Calculated properties

Calculations on Ga₂NiDy₂Sr₄O₁₁ (C2/m, monoclinic) with r2SCAN yield a volume of the unit cell (Z = 2) of 523.6 Å³. With PET-OMat-S (machine-learned potential), we obtain for GaInBP₃ (P3m1, trigonal) a volume of the unit cell of 116.2 Å³ and a number of formula units Z of 1. With r2SCAN+rVV10, we obtain for Ti₂NiTe₅ (Pm, monoclinic) a volume of the unit cell of 1635 Å³ and a number of formula units Z of 8. Calculations on TaSSe (P6̄m2, hexagonal) with LDA yield a volume of the unit cell of 117.7 Å³ and a number of atoms in the cell of 6. With r2SCAN, we obtain for OsZr₂N₂ (I4/mmm, tetragonal) a volume of the unit cell (10 atoms) of 126.0 Å³ and a volume per atom of 12.60 Å³. Calculations on Nb₂TaC₂ (R3̄m, rhombohedral) with PBEsol yield a volume of the unit cell (hexagonal axes) of 189.7 Å³, a number of formula units Z of 3 and a volume per atom of 12.64 Å³. With r2SCAN+rVV10, we obtain for In₂Na₂GeSe₆ (Cc, monoclinic) a volume of the unit cell of 1249 Å³ and a number of formula units Z of 4. Calculations on VWMn4 (F-43m) with r2SCAN yield a volume of the unit cell (24 atoms) of 304.8 Å³. With PBEsol, we obtain for Ti2ZnN (C2/m) a volume of the unit cell of 101.4 Å³ and a number of atoms in the cell of 8. With r2SCAN+rVV10, we obtain for ReTlLi₂Cl₈ (P1̄, triclinic) a volume of the unit cell of 286.6 Å³, a number of atoms in the cell of 12 and a volume per atom of 23.88 Å³. Calculations on Al₃GaNb₂ (R3̄m, rhombohedral) with HSE06 yield a volume of the unit cell (hexagonal axes, 18 atoms) of 279.6 Å³. Calculations on Sb₂SeS₂ (R3̄m, rhombohedral) with r2SCAN+rVV10 yield a volume of the unit cell (hexagonal axes) of 379.8 Å³, a number of formula units Z of 3 and a volume per atom of 25.32 Å³. Calculations on Cu2AlGaCl8 (C2) with r2SCAN yield a volume of the unit cell of 601.0 Å³ and a number of formula units Z of 2. With HSEsol+SOC, we obtain for 1T-NiTe2 (P-3m1) a volume of the unit cell of 65.96 Å³ and a number of atoms in the cell of 3. With PBEsol, we obtain for CoGe2 (P42/mnm) a volume of the unit cell (Z = 2) of 97.60 Å³ and a volume per atom of 16.27 Å³. Calculations on KCu7W8O32 (C2) with r2SCAN+U yield a volume of the unit cell (Z = 2) of 1079 Å³ and a volume per atom of 11.24 Å³.